Simulation summary

When CdBa₂O₃ (C2/c) is calculated with r2SCAN, the magnetic moment per formula unit is 0.00 μB.
When B2 CoSc is calculated with LDA, the magnetic moment per formula unit is 0.00 μB.
We ran r2SCAN+U on Fe₈Co₃ZnO₁₆ (P4̄m2) and found that its magnetic moment per formula unit is 31.00 μB.
When WFeN₂ (P6₃/mmc) is calculated with PBE, the magnetic moment per formula unit is 0.00 μB.
When Bi₁₄O₂₄S (Cm) is calculated with HSE06, the magnetic moment per formula unit is 0.00 μB.
We ran r2SCAN+rVV10 on RuRh₂S₄ (C2/m) and found that its magnetic moment per formula unit is 0.00 μB.
We ran r2SCAN on Li2SrCr2Se5 (P3m1) (remark: the magnetic order is undecided) and found that its magnetic moment per formula unit is 6.0 μB.
When Lu2Zr3O9 (P-1) is calculated with r2SCAN, the magnetic moment per formula unit is 0.00 μB.
We ran r2SCAN+rVV10 on LiLuZn2Te4 (R3m) and found that its magnetic moment per formula unit is 0.00 μB.
When Y2PtSi2 (C2/m) is calculated with r2SCAN, the magnetic moment per formula unit is 0.5 μB.
When Zr2Al (Fddd) is calculated with r2SCAN, the magnetic moment per formula unit is 0.00 μB.
We ran r2SCAN on Ni₄Zr₄Si₇ (I4/mmm) and found that its magnetic moment per formula unit is 0.00 μB.
We ran r2SCAN+rVV10 on Pb₃BaSe₄ (Pm3̄m) and found that its magnetic moment per formula unit is 0.00 μB.
We ran r2SCAN on Mn₄BO₇ (P6₃) (remark: another spin order may be lower) and found that its magnetic moment per formula unit is 16.40 μB.
When stannite-type CdCu₂GeTe₄ is calculated with r2SCAN+rVV10, the magnetic moment per formula unit is 0.00 μB.
We ran optB86b-vdW on antimony telluride (Sb₂Te₃) (C2/m) and found that its magnetic moment per formula unit is 0.00 μB.
When SrTe₂ (I4/mcm) is calculated with r2SCAN, the magnetic moment per formula unit is 0.00 μB.
When Ba5Nb2O10 (Cmc21) is calculated with r2SCAN, the magnetic moment per formula unit is 0.00 μB.
We ran HSE06 on W₈Al₁₅NiO₄₈ (C2) (remark: the magnetic order is undecided) and found that its magnetic moment per formula unit is 1.00 μB.
We ran r2SCAN+rVV10 on HgAg₂SiTe₂Se₂ (C2) and found that its magnetic moment per formula unit is 0.00 μB.
We ran PBE on VBiSr₂O₆ (P4/mmm) (remark: not the ground state) and found that its magnetic moment per formula unit is 0.90 μB.
When Ti11CrGa6 (P-62m) is calculated with r2SCAN, the magnetic moment per formula unit is 3.01 μB.
When KBa5BiZn3Ge5O19(O2) (P21) is calculated with r2SCAN, the magnetic moment per formula unit is 0.00 μB.
When Cd₃Pd₂ (P4₁32) is calculated with r2SCAN+rVV10, the magnetic moment per formula unit is 0.00 μB.